{"compound": "HfZrSe2S2", "space_group": "P3m1", "method": "r2SCAN+rVV10", "magnetic moment per formula unit [μB]": 0.00}
{"compound": "KNaTiO3", "space_group": "C2/c", "method": "r2SCAN+rVV10", "magnetic moment per formula unit [μB]": 0.00}